DFT results

Formula & Symmetry & Method & Result \\
\hline
PtPb$_2$Cl$_6$ & No. 14 & r2SCAN+rVV10 & E_above_hull 18 meV/atom; energy of cohesion 3.41 eV per atom; volumetric mass density 6.01 g/cm³; formation energy per atom including spin-orbit coupling -1.087 eV per atom \\
TlMnNpCl6 & P-31c & r2SCAN+U & E_above_hull 56 meV/atom; volumetric mass density 4.12 g/cm³ \\
HfCu$_2$TeSe$_2$ & No. 12 & r2SCAN meta-GGA & E_above_hull 81 meV/atom; energy of cohesion 4.31 eV per atom; volumetric mass density 7.37 g/cm³; formation energy per atom including spin-orbit coupling -0.730 eV per atom \\
Y(HSO$_4$)$_3$·H$_2$O & No. 2 & r2SCAN meta-GGA & E_above_hull 0.0 meV/atom; energy of cohesion 4.43 eV per atom; volumetric mass density 2.68 g/cm³ \\
ScLiAs$_2$O$_7$ & No. 5 & r2SCAN meta-GGA & E_above_hull 0.0 meV/atom; energy of cohesion 4.97 eV per atom; volumetric mass density 3.80 g/cm³ \\
CoMg$_{30}$SrO$_{32}$ & No. 123 & r2SCAN+U & E_above_hull 43 meV/atom; volumetric mass density 3.75 g/cm³ \\
Y$_2$CeTl$_3$S$_6$ & No. 12 & r2SCAN+rVV10 & E_above_hull 3 meV/atom; energy of cohesion 4.93 eV per atom; volumetric mass density 5.86 g/cm³ \\
Ba3Sn2As4 & P21/c & r2SCAN+rVV10 & E_above_hull 0.0 meV/atom; energy of cohesion 3.89 eV per atom; volumetric mass density 5.34 g/cm³; formation energy per atom including spin-orbit coupling -1.022 eV per atom \\